Simulation summary

| Crystal | Symmetry | Functional | Remark | Result |
|---|---|---|---|---|
| Cr3VO6 | R3 | r2SCAN+U | - | cell volume V (hexagonal axes, 30 atoms) 294.9 Å³; volume per atom 9.830 Å³ |
| V$_{2}$MnRu | P4/mmm | PBEsol | - | cell volume V 48.96 Å³; number of atoms in the cell 4 |
| Pt6ZnAl | P4/mmm | r²SCAN | - | cell volume V 117.9 Å³; number of atoms in the cell 8; volume per atom 14.74 Å³ |
| ScInO$_{3}$ | R32 | PBEsol | - | cell volume V (hexagonal axes, Z = 6) 364.6 Å³ |
| La$_{2}$LuAlS$_{6}$ | R3 | r2SCAN+SOC | - | cell volume V (hexagonal axes, 30 atoms) 694.5 Å³ |
| Ba$_{5}$Tc$_{6}$O$_{18}$ | P-6m2 | r²SCAN | - | cell volume V (29 atoms) 397.6 Å³ |
| CaFI | P6$_{3}$/mmc | SevenNet-0 (machine-learned potential) | - | cell volume V 228.0 Å³; number of atoms in the cell 6; volume per atom 38.01 Å³ |
| Ag$_{2}$Ir$_{2}$O$_{5}$ | Pmm2 | r²SCAN | - | cell volume V 869.8 Å³; number of formula units Z 8 |
| ordered Ga$_{0.75}$Al$_{0.25}$Sb | Amm2 | PET-OMat-S (machine-learned potential) | - | cell volume V 481.2 Å³; number of atoms in the cell 16 |
| NaInO$_{2}$ | R-3m | PBE+D4 | - | cell volume V (hexagonal axes) 151.6 Å³; number of formula units Z 3 |
| OsNi$_{4}$ | Immm | PET-OMat-S (machine-learned potential) | - | cell volume V (Z = 2) 115.6 Å³ |
| La2CoRhO6 | C2/m | r2SCAN+U | - | cell volume V (20 atoms) 246.6 Å³ |
| Mg2RuInGa2 | C2/m | HSE06 | - | cell volume V 216.4 Å³; number of formula units Z 2; volume per atom 18.03 Å³ |
| Al$_{4}$NAs$_{2}$Sb | Pmm2 | MACE-MPA-0 (machine-learned potential) | doubtful: it relaxed to a cell whose proportions differ from the given one's by over 8% | cell volume V (8 atoms) 163.9 Å³; volume per atom 20.48 Å³ |
| Pt$_{3}$AuSb$_{8}$ | R-3 | PBEsol | - | cell volume V (hexagonal axes) 829.7 Å³; number of formula units Z 3 |
| NbPCl | R3m | LDA | - | cell volume V (hexagonal axes) 179.3 Å³; number of formula units Z 3; volume per atom 19.92 Å³ |
| TaMo$_{5}$ | Cmmm | HSE06 | - | cell volume V 189.5 Å³; number of atoms in the cell 12 |
| Al$_{5}$N$_{2}$P$_{3}$ | R3m | HISS | - | cell volume V (hexagonal axes, 30 atoms) 476.9 Å³ |
| SnGe8Si3 | P3m1 | PBEsol | - | cell volume V 275.1 Å³; number of atoms in the cell 12 |
| Y$_{2}$Pd$_{5}$Pt | Pbam | r²SCAN | - | cell volume V (Z = 2) 274.9 Å³ |
| chalcopyrite LiGaTe$_{2}$ | - | PBEsol | - | cell volume V 469.8 Å³; number of atoms in the cell 16; volume per atom 29.36 Å³ |
| EuTaW$_{4}$B$_{4}$ | P4/m | r²SCAN | - | cell volume V (Z = 1) 124.5 Å³; volume per atom 12.45 Å³ |
| La$_{2}$NiInC | P4/mmm | PET-OMat-S (machine-learned potential) | - | cell volume V (5 atoms) 112.8 Å³; volume per atom 22.56 Å³ |
| Nb$_{3}$Cr$_{2}$Mo$_{3}$ | Immm | PBEsol | - | cell volume V (Z = 2) 242.0 Å³ |